## PbMgFe2O6 (#146)
r2SCAN+U results
conduction-band density-of-states effective mass: 0.27 m_0
NC (300 K): 3.5e+18 cm⁻³
energy distance to the next-lowest conduction band with the same spin orientation: 1.46 eV
energy distance to the bottom of the conduction band of opposite spin: 0.24 eV
effective mass of holes: 2.3 m_0
density of states effective mass of holes: 3.9 m_0

## K2ZnGe2O6 (#20)
r²SCAN results
conduction-band density-of-states effective mass: 0.42 m_0
NC (300 K): 6.9e+18 cm⁻³
energy of the next conduction band above the lowest one: 1.36 eV
effective mass of holes: 4.4 m_0
density of states effective mass of holes: 4.1 m_0
Nv at room temperature: 2e+20 cm⁻³

## Rb2NpSnTe4 (#10)
r2SCAN+rVV10 results
conduction-band density-of-states effective mass: 6.7 m_0
NC (300 K): 4.3e+20 cm⁻³
energy distance to the next-lowest conduction band with the same spin orientation: 0.03 eV
effective mass of holes: 1.1 m_0
density of states effective mass of holes: 1.6 m_0
Nv at room temperature: 5e+19 cm⁻³

## FePO4 (#7)
r2SCAN+U results
conduction-band density-of-states effective mass: 32 m_0
NC (300 K): 4.6e+21 cm⁻³
energy distance to the next-lowest conduction band with the same spin orientation: 0.00 eV
effective mass of holes: 12 m_0
density of states effective mass of holes: 10 m_0
Nv at room temperature: 8.3e+20 cm⁻³

## Li2Sc2PaSe6 (#12)
r²SCAN results
conduction-band density-of-states effective mass: 1.1 m_0
NC (300 K): 2.9e+19 cm⁻³
energy distance to the next-lowest conduction band with the same spin orientation: 0.22 eV
energy distance to the bottom of the conduction band of opposite spin: 0.09 eV
effective mass of holes: 49 m_0
density of states effective mass of holes: 14 m_0

## C5H7FO4 (P21/c)
r2SCAN+rVV10 results
conduction-band density-of-states effective mass: 11 m_0
NC (300 K): 8.7e+20 cm⁻³
energy of the next conduction band above the lowest one: 0.00 eV
effective mass of holes: 22 m_0
density of states effective mass of holes: 18 m_0
Nv at room temperature: 2e+21 cm⁻³

## Tb2O(SeO3)2 (#138)
r²SCAN results
conduction-band density-of-states effective mass: 1.7 m_0
NC (300 K): 5.5e+19 cm⁻³
energy of the next conduction band above the lowest one: 0.12 eV
effective mass of holes: 2.5 m_0
density of states effective mass of holes: 7.2 m_0
Nv at room temperature: 4.9e+20 cm⁻³

## K2PbO3 (#36)
r²SCAN results
conduction-band density-of-states effective mass: 0.53 m_0
NC (300 K): 9.6e+18 cm⁻³
energy of the next conduction band above the lowest one: 1.92 eV
effective mass of holes: 11 m_0
density of states effective mass of holes: 12 m_0
Nv at room temperature: 1.1e+21 cm⁻³

## alpha′-Ca(BH4)2
r²SCAN results
conduction-band density-of-states effective mass: 1.4 m_0
NC (300 K): 4.2e+19 cm⁻³
energy of the next conduction band above the lowest one: 0.05 eV
effective mass of holes: 1.9 m_0
density of states effective mass of holes: 2.9 m_0
Nv at room temperature: 1.2e+20 cm⁻³

## Tl4PbU3O12 (#229)
r²SCAN results
conduction-band density-of-states effective mass: 7.9 m_0
NC (300 K): 5.6e+20 cm⁻³
energy of the next conduction band above the lowest one: 0.00 eV
effective mass of holes: 4.3 m_0
density of states effective mass of holes: 11 m_0
Nv at room temperature: 8.7e+20 cm⁻³

## RbCuPS4 (I4/mcm)
r2SCAN+rVV10 results
conduction-band density-of-states effective mass: 7.9 m_0
NC (300 K): 5.6e+20 cm⁻³
energy distance to the next-lowest conduction band with the same spin orientation: 0.00 eV
effective mass of holes: 2.9 m_0
density of states effective mass of holes: 6.8 m_0
Nv at room temperature: 4.4e+20 cm⁻³

## Y7C2NI12 (#2)
r2SCAN+rVV10 results
conduction-band density-of-states effective mass: 2.1 m_0
NC (300 K): 7.7e+19 cm⁻³
energy of the next conduction band above the lowest one: 0.12 eV
effective mass of holes: 9.0 m_0
density of states effective mass of holes: 5.9 m_0
Nv at room temperature: 3.6e+20 cm⁻³

## Pr2O3 (#206)
r²SCAN results
conduction-band density-of-states effective mass: 0.56 m_0
NC (300 K): 1e+19 cm⁻³
energy of the next conduction band above the lowest one: 0.42 eV
effective mass of holes: 7.3 m_0
density of states effective mass of holes: 16 m_0
Nv at room temperature: 1.6e+21 cm⁻³

## FeSn(PO4)2 (#11)
r2SCAN+U results
conduction-band density-of-states effective mass: 0.62 m_0
NC (300 K): 1.2e+19 cm⁻³
energy distance to the next-lowest conduction band with the same spin orientation: 0.95 eV
density of states effective mass of holes: 31 m_0
Nv at room temperature: 4.3e+21 cm⁻³
energy offset ΔE to the next same-spin valence band: 0.00 eV

## RbLiRhF6 (#149)
r²SCAN results
conduction-band density-of-states effective mass: 7.0 m_0
NC (300 K): 4.6e+20 cm⁻³
energy distance to the next-lowest conduction band with the same spin orientation: 2.57 eV
energy distance to the bottom of the conduction band of opposite spin: 2.38 eV
effective mass of holes: 22 m_0
density of states effective mass of holes: 14 m_0

## Ga2O3 (#194)
r²SCAN results
conduction-band density-of-states effective mass: 0.25 m_0
NC (300 K): 3.1e+18 cm⁻³
energy of the next conduction band above the lowest one: 1.69 eV
effective mass of holes: 1.3 m_0
density of states effective mass of holes: 1.8 m_0
Nv at room temperature: 6.1e+19 cm⁻³

## ordered Ba0.5Sr0.5Te (#123)
r2SCAN+rVV10 results
conduction-band density-of-states effective mass: 0.73 m_0
NC (300 K): 1.6e+19 cm⁻³
energy of the next conduction band above the lowest one: 0.00 eV
effective mass of holes: 0.64 m_0
density of states effective mass of holes: 1.5 m_0
Nv at room temperature: 4.5e+19 cm⁻³

## V2O5 (#9)
r²SCAN results
conduction-band density-of-states effective mass: 1.8 m_0
NC (300 K): 5.8e+19 cm⁻³
energy of the next conduction band above the lowest one: 0.64 eV
effective mass of holes: 2.6 m_0
density of states effective mass of holes: 4.4 m_0
Nv at room temperature: 2.3e+20 cm⁻³

## SrPb2MnBr8 (#10)
r2SCAN+U+rVV10 results
conduction-band density-of-states effective mass: 2.9 m_0
NC (300 K): 1.2e+20 cm⁻³
energy distance to the next-lowest conduction band with the same spin orientation: 0.04 eV
effective mass of holes: 1.2 m_0
density of states effective mass of holes: 1.7 m_0
Nv at room temperature: 5.6e+19 cm⁻³

## RbAgPb2Br6 (#146)
r2SCAN+rVV10 results
conduction-band density-of-states effective mass: 2.4 m_0
NC (300 K): 9.3e+19 cm⁻³
energy of the next conduction band above the lowest one: 0.07 eV
effective mass of holes: 1.1 m_0
density of states effective mass of holes: 0.98 m_0
Nv at room temperature: 2.4e+19 cm⁻³

## SrMn3(P2O7)2 (#14)
r2SCAN+U results
conduction-band density-of-states effective mass: 0.31 m_0
NC (300 K): 4.3e+18 cm⁻³
energy distance to the next-lowest conduction band with the same spin orientation: 0.87 eV
energy distance to the bottom of the conduction band of opposite spin: 0.20 eV
effective mass of holes: 14 m_0
density of states effective mass of holes: 7.9 m_0

## Ba4BiSbO (#63)
r2SCAN+rVV10 results
conduction-band density-of-states effective mass: 0.29 m_0
NC (300 K): 3.8e+18 cm⁻³
energy of the next conduction band above the lowest one: 0.38 eV
effective mass of holes: 0.38 m_0
density of states effective mass of holes: 1.1 m_0
Nv at room temperature: 2.7e+19 cm⁻³

## Pb3O5 (Cmce)
r²SCAN results
conduction-band density-of-states effective mass: 2.6 m_0
NC (300 K): 1e+20 cm⁻³
energy of the next conduction band above the lowest one: 0.19 eV
effective mass of holes: 8.5 m_0
density of states effective mass of holes: 6.6 m_0
Nv at room temperature: 4.3e+20 cm⁻³

## NaTlP2O6 (#15)
r²SCAN results
conduction-band density-of-states effective mass: 1.0 m_0
NC (300 K): 2.5e+19 cm⁻³
energy of the next conduction band above the lowest one: 0.39 eV
effective mass of holes: 2.8 m_0
density of states effective mass of holes: 5.0 m_0
Nv at room temperature: 2.8e+20 cm⁻³

## K2Zr(AsO4)2 (P-3)
r²SCAN results
conduction-band density-of-states effective mass: 6.8 m_0
NC (300 K): 4.4e+20 cm⁻³
energy of the next conduction band above the lowest one: 0.44 eV
effective mass of holes: 12 m_0
density of states effective mass of holes: 23 m_0
Nv at room temperature: 2.8e+21 cm⁻³

## Dy2Ti2O5Se2 (I4/mmm)
r²SCAN results
conduction-band density-of-states effective mass: 2.1 m_0
NC (300 K): 7.5e+19 cm⁻³
energy of the next conduction band above the lowest one: 0.02 eV
effective mass of holes: 0.70 m_0
density of states effective mass of holes: 2.3 m_0
Nv at room temperature: 8.5e+19 cm⁻³

## K2AgCl2F2 (#64)
r²SCAN results
conduction-band density-of-states effective mass: 11 m_0
NC (300 K): 9.5e+20 cm⁻³
energy distance to the next-lowest conduction band with the same spin orientation: 0.00 eV
effective mass of holes: 2.0 m_0
density of states effective mass of holes: 2.8 m_0
Nv at room temperature: 1.2e+20 cm⁻³

## CaGa2Br4 (#12)
r2SCAN+rVV10 results
conduction-band density-of-states effective mass: 1.7 m_0
NC (300 K): 5.6e+19 cm⁻³
energy of the next conduction band above the lowest one: 0.76 eV
effective mass of holes: 1.0 m_0
density of states effective mass of holes: 0.98 m_0
Nv at room temperature: 2.4e+19 cm⁻³

## Sc2P3N7 (#113)
r²SCAN results
conduction-band density-of-states effective mass: 1.3 m_0
NC (300 K): 3.7e+19 cm⁻³
energy of the next conduction band above the lowest one: 0.43 eV
effective mass of holes: 1.8 m_0
density of states effective mass of holes: 3.9 m_0
Nv at room temperature: 1.9e+20 cm⁻³

## ZnSiO3 (#72)
r²SCAN results
conduction-band density-of-states effective mass: 0.45 m_0
NC (300 K): 7.5e+18 cm⁻³
energy of the next conduction band above the lowest one: 2.68 eV
effective mass of holes: 9.9 m_0
density of states effective mass of holes: 14 m_0
Nv at room temperature: 1.3e+21 cm⁻³

## SrMgCl4 (#88)
r2SCAN+rVV10 results
conduction-band density-of-states effective mass: 0.39 m_0
NC (300 K): 6.1e+18 cm⁻³
energy of the next conduction band above the lowest one: 0.96 eV
effective mass of holes: 4.3 m_0
density of states effective mass of holes: 10 m_0
Nv at room temperature: 8.3e+20 cm⁻³

## C10H9F3N2O (#4)
r2SCAN+rVV10 results
conduction-band density-of-states effective mass: 7.2 m_0
NC (300 K): 4.9e+20 cm⁻³
energy of the next conduction band above the lowest one: 0.00 eV
density of states effective mass of holes: 26 m_0
Nv at room temperature: 3.3e+21 cm⁻³
VB1–VB2 splitting: 0.00 eV